Simulation summary

Formula  Space group  Functional  Result
Ta2Ti3C4  P-3m1, #164  r2SCAN  modulus of elasticity in shear 187 GPa; E-modulus 453 GPa
V  P6/mmm, #191  HSEsol  wavenumber of the lowest-lying optical phonon at the Brillouin zone centre (negative if imaginary) -125.0 cm⁻¹